Simulation summary

| Formula | Space group | Method | Result |
|---|---|---|---|
| Ti2B2C | R-3m | LDA | density 4.89 g/cm³; states at Fermi level 0.10 per eV per atom |
| LiCd2InTe4 | I-42m | r²SCAN+rVV10 | density 5.30 g/cm³; energy above competing phases -1 meV/atom; cohesive energy 2.75 eV/atom |